Calculated properties

With DFT (PBEsol), we obtain for Li4BaSr3P4 [C2/m] a volume of the conventional unit cell of 536.5 Å³ and a number of formula units Z of 2.

Calculations on Mg4Se3Te [P3m1] with DFT-LDA yield a unit cell volume of 220.8 Å³ and a number of atoms in the cell of 8.

Calculations on MgAg2SbS4 [I-42m] with PET-OMat-S (machine-learned potential) yield a unit cell volume of 400.4 Å³ and a number of atoms in the cell of 16.

With optB88-vdW, we obtain for PtSSe [P-6m2] a unit-cell volume (6 atoms) of 121.4 Å³.

Calculations on Mg2Si2As3P [C2] with r²SCAN+rVV10 yield a conventional cell volume (16 atoms) of 360.6 Å³ and a volume per atom of 22.54 Å³.

With DFT (r2SCAN), we obtain for Mg3WON3 [Pm-3m] a unit-cell volume of 75.92 Å³ and a number of formula units Z of 1.

Calculations on Mg2ThS4 [Cmmm] with DFT (PBEsol) yield a cell volume of 310.5 Å³ and a number of formula units Z of 2.

With PET-OMAD-S (machine-learned potential), we obtain for Pd2PtB2 [C2] a cell volume of 236.4 Å³ and a number of atoms in the cell of 20.

Calculations on Ba2Au3Zn4Al [P-4m2] with DFT (r2SCAN) yield a cell volume V of 225.3 Å³ and a number of atoms in the cell of 10.

Calculations on CdSnSiSe4 [I-4] with r²SCAN+rVV10 yield a unit cell volume (Z = 2) of 358.4 Å³.

With hybrid DFT (HSE06), we obtain for LuOCl [Pmmn] a cell volume V of 138.4 Å³ and a number of atoms in the cell of 6.

Calculations on V4GaSiC2 [P-6m2] with r²SCAN+SOC yield a conventional cell volume (Z = 1) of 91.85 Å³ and a volume per atom of 11.48 Å³.

With DFT (PBEsol), we obtain for Hf2Mo2CN3 [P-6m2] a cell volume of 86.97 Å³ and a number of atoms in the cell of 8.

With DFT (r2SCAN), we obtain for Sr2RuAgN [P4/mmm] a unit cell volume (Z = 1) of 111.5 Å³ and a volume per atom of 22.30 Å³.

Calculations on AlThTe [I4/mmm] with DFT (PBE) yield a unit cell volume of 335.0 Å³ and a number of formula units Z of 4.

Calculations on NiSi [Pmmn] with DFT (r2SCAN) yield a cell volume V of 45.33 Å³ and a number of atoms in the cell of 4.